Computed values

C3Nb3TaW2 in P3m1
functional: r2SCAN
resistivity from phonons at 300 K (in the basal plane): 22.49 μΩ cm
resistivity from phonons at 300 K (along c): 21.12 μΩ cm
electron-phonon coupling constant λ: 0.373
electrons' mean free path at 300 K: 7.332 nm

Al3Cu2Y in P6/mmm
functional: r2SCAN
resistivity from phonons at 300 K (in the basal plane): 14.66 μΩ cm
resistivity from phonons at 300 K (along c): 13.96 μΩ cm
electron-phonon coupling constant λ: 0.269
electrons' mean free path at 300 K: 14.14 nm

Hf2N4NbTa in P3m1
functional: r2SCAN
resistivity from phonons at 300 K (in the basal plane): 64.10 μΩ cm
resistivity from phonons at 300 K (along c): 63.98 μΩ cm
electron-phonon coupling constant λ: 0.368
electrons' mean free path at 300 K: 5.207 nm